Calculated properties

* AgAuBi [P4/nmm, #129]: DFT (r2SCAN) formation energy relative to the convex hull 65 meV per atom, cohesive energy per atom 2.85 eV/atom, DOS at E_F 0.39 per eV per atom, γ_bare 2.73 mJ/(mol K²), mass density 12.85 g cm⁻³, heat of formation with spin-orbit effects included 0.053 eV/atom
* Sc3Ge2 [R-3, #148]: DFT (r2SCAN) formation energy relative to the convex hull 76 meV per atom, cohesive energy per atom 4.82 eV/atom, DOS at E_F 0.58 per eV per atom, γ_bare 6.85 mJ/(mol K²), mass density 4.45 g cm⁻³
* CaNiGa3 [Cmcm, #63]: DFT (r2SCAN) formation energy relative to the convex hull 33 meV per atom, cohesive energy per atom 3.55 eV/atom, DOS at E_F 0.28 per eV per atom, γ_bare 3.30 mJ/(mol K²), mass density 5.79 g cm⁻³
* Ba2Au2Ge [C2/m, #12]: DFT (r2SCAN) formation energy relative to the convex hull 46 meV per atom, cohesive energy per atom 3.69 eV/atom, DOS at E_F 0.37 per eV per atom, γ_bare 4.40 mJ/(mol K²), mass density 7.98 g cm⁻³, heat of formation with spin-orbit effects included -0.731 eV/atom
* Mg5AuIn4 [P4/mmm, #123]: DFT (r2SCAN) formation energy relative to the convex hull 11 meV per atom, cohesive energy per atom 2.39 eV/atom, DOS at E_F 0.38 per eV per atom, γ_bare 8.9 mJ/(mol K²), mass density 5.94 g cm⁻³, heat of formation with spin-orbit effects included -0.235 eV/atom
* Ca2Pd3AuSn4 [P-4m2, #115]: DFT (r2SCAN) formation energy relative to the convex hull 50 meV per atom, cohesive energy per atom 3.94 eV/atom, DOS at E_F 0.40 per eV per atom, γ_bare 9.5 mJ/(mol K²), mass density 7.83 g cm⁻³, heat of formation with spin-orbit effects included -0.644 eV/atom
* BaPd2Ge2 [Cmcm, #63]: DFT (r2SCAN) formation energy relative to the convex hull 0.0 meV per atom, cohesive energy per atom 4.32 eV/atom, DOS at E_F 0.28 per eV per atom, γ_bare 3.35 mJ/(mol K²), mass density 7.07 g cm⁻³
* SrCa3Ga4 [P4/mmm, #123]: DFT (r2SCAN) formation energy relative to the convex hull 73 meV per atom, cohesive energy per atom 2.88 eV/atom, DOS at E_F 0.35 per eV per atom, γ_bare 6.64 mJ/(mol K²), mass density 3.96 g cm⁻³